V3Ge (P4/mmm, no. 123)
functional: GGA-PBEsol
unit cell volume: 52.17 Å³
number of formula units Z: 1
volume per atom: 13.04 Å³

ScRhCu3Zn (R3m, no. 160)
functional: r²SCAN
conventional cell volume (hexagonal axes): 242.8 Å³
number of atoms in the cell: 18

HfZr3Se8 (C222)
functional: r²SCAN
unit cell volume: 644.3 Å³
number of formula units Z: 2

Y3Zn (P4/mmm, no. 123)
functional: HSE
volume of the unit cell: 115.0 Å³
number of atoms in the cell: 4

Hg3Se2 (P-421m)
functional: GGA-PBEsol
unit cell volume: 266.5 Å³
number of atoms in the cell: 10

ZrCoSi (P6_3mc, no. 186)
functional: GGA-PBEsol
volume of the unit cell (6 atoms): 88.47 Å³

V3Bi2 (R-3m, no. 166)
functional: GGA-PBEsol
unit cell volume (hexagonal axes): 556.4 Å³
number of formula units Z: 6
volume per atom: 18.55 Å³

Mg2Cd2TeSe3 (C2)
functional: r²SCAN
cell volume V (16 atoms): 466.1 Å³
volume per atom: 29.13 Å³

AuCoSe2 (P63/mmc)
functional: GGA-PBEsol
conventional cell volume (8 atoms): 151.9 Å³
volume per atom: 18.99 Å³

Na4La3CeSe8 (R-3m)
functional: r²SCAN+rVV10
unit cell volume (hexagonal axes): 1338 Å³
number of formula units Z: 3

gray tin (Sn)
functional: MACE-MPA-0 (machine-learned potential)
cell volume V (8 atoms): 286.4 Å³
volume per atom: 35.80 Å³

BePO2N (Cc, no. 9)
functional: r²SCAN
unit-cell volume (20 atoms): 203.4 Å³

H2Mn2O3 (P-3m1)
functional: rev-vdW-DF2
remark: not the ground state
conventional cell volume: 67.63 Å³
number of formula units Z: 1
volume per atom: 9.661 Å³

BaGeAs2O8 (C2/m)
functional: GGA-PBEsol
unit cell volume: 334.4 Å³
number of atoms in the cell: 24

orthorhombic CuTa2O6
functional: r²SCAN+U
unit-cell volume: 425.9 Å³
number of formula units Z: 4

YScTi (I4mm, no. 107)
functional: r²SCAN
volume of the unit cell (Z = 2): 147.7 Å³